[GGA-PBEsol] CoPdO2 delafossite, W atom occupying a Co lattice site, dopant: W, 14.3%: density of states within about 0.4 eV of the Fermi energy = 0.480 states/eV per atom
[rev-vdW-DF2] HfZr3Se6Te2 (space group P3m1), -1.5% biaxial strain in the (0001) plane: density of states within about 0.4 eV of the Fermi energy = 0.239 states/eV per atom
[HSE] CoLa (space group R-3m, #166): density of states within about 0.4 eV of the Fermi energy = 0.769 states/eV per atom
[r²SCAN] Ni2Mn (space group C2/m, #12), +2.25% [010] uniaxial strain, lateral dimensions fixed: density of states within about 0.4 eV of the Fermi energy = 1.029 states/eV per atom, maximum atom-resolved spin moment = 3.684 Bohr magnetons
[PBEsol+SOC] Al3AgNiCo (space group I4/mmm, #139): density of states within about 0.4 eV of the Fermi energy = 0.491 states/eV per atom
[GGA-PBEsol] Al4Ga3N3As4 (space group Imm2, #44), [010], [001] shear strain component = +2.25%: density of states within about 0.4 eV of the Fermi energy = 0.136 states/eV per atom, elastic strain energy = 1.571 meV/atom, shear stress τ = 1.329 GPa
[GGA-PBEsol] NbTa3S8 (space group Immm, #71): density of states within about 0.4 eV of the Fermi energy = 0.498 states/eV per atom, highest Γ-point phonon frequency of the simulation cell = 449.1 cm^-1
[GGA-PBEsol] CuY3Mg3Ge2 (space group P-62m, #189), neutral interstitial H, 27-atom simulation cell: density of states within about 0.4 eV of the Fermi energy = 0.411 states/eV per atom
[vdW-DF3-opt1] BiInHf4 (space group Cmmm, #65): density of states within about 0.4 eV of the Fermi energy = 0.711 states/eV per atom
[TPSS] Rh2Ti2La (space group Fmmm, #69): density of states within about 0.4 eV of the Fermi energy = 0.915 states/eV per atom
[r²SCAN] HfNb2Fe9 (space group R-3m): density of states within about 0.4 eV of the Fermi energy = 0.734 states/eV per atom, spin polarisation of the electronic states near the Fermi level = 6.13 %, maximum atom-resolved spin moment = 2.600 Bohr magnetons
[optB86b-vdW] L12 Ni3Sn (space group Pm-3m): density of states within about 0.4 eV of the Fermi energy = 0.849 states/eV per atom